Calculations on cubic perovskite RbZnF3 (Pm-3m) with DFT-PBEsol yield a volume of the conventional unit cell of 69.13 Å³ and a number of formula units Z of 1.

With r2SCAN+rVV10, we obtain for Sn5Te6 (C2/m) a volume of the conventional unit cell (Z = 2) of 707.3 Å³.

With rVV10, we obtain for rhombohedral NiSe (R-3m) a volume of the conventional unit cell (hexagonal axes, Z = 6) of 223.7 Å³.

With DFT-PBEsol, we obtain for tetragonal Pb5C2Ge3 (I-4m2) a volume of the conventional unit cell (20 atoms) of 516.9 Å³.

Calculations on monoclinic Ag2Pd2Ni (P2/m) with SevenNet-0 (machine-learned potential) yield a volume of the conventional unit cell (Z = 2) of 155.4 Å³.

Calculations on monoclinic Pt4Ga3Ge (Pm) with DFT-r2SCAN yield a volume of the conventional unit cell (8 atoms) of 130.4 Å³ and a volume per atom of 16.30 Å³.

Calculations on W9Si18N36F (P3m1) with DFT-r2SCAN yield a volume of the conventional unit cell (64 atoms) of 766.1 Å³.

Calculations on tetragonal TiIrNi2Ge2 (P4mm) with DFT-HSE06 yield a volume of the conventional unit cell of 80.38 Å³ and a number of formula units Z of 1.

With DFT (LDA), we obtain for Sr2ScAlO6 (Fm-3m) a volume of the conventional unit cell of 467.9 Å³ and a number of atoms in the cell of 40.

Calculations on m-Li2ZrO3 with DFT-r2SCAN yield a volume of the conventional unit cell of 242.6 Å³ and a number of formula units Z of 4.

Calculations on FeCo2Pd2 (Cm) with EAM (force field) (remark: doubtful) yield a volume of the conventional unit cell (10 atoms) of 129.1 Å³.

With DFT-r2SCAN, we obtain for orthorhombic La3ZnSi2 (Pnma) a volume of the conventional unit cell of 639.1 Å³ and a number of formula units Z of 4.

Calculations on thortveitite-type Lu2Si2O7 with CHGNet 0.3.0 (machine-learned potential) yield a volume of the conventional unit cell of 279.3 Å³ and a number of formula units Z of 2.

Calculations on cubic Ba2GaSbO6 (Fm-3m) with PET-OMAD-S (machine-learned potential) yield a volume of the conventional unit cell of 523.0 Å³, a number of atoms in the cell of 40 and a volume per atom of 13.08 Å³.

Calculations on CrW3Sb8 (P422) with MACE-MPA-0 (machine-learned potential) (remark: not the ground state) yield a volume of the conventional unit cell (12 atoms) of 253.3 Å³.

With MACE-MPA-0 (machine-learned potential), we obtain for CrN (P-6m2) a volume of the conventional unit cell (Z = 1) of 15.98 Å³.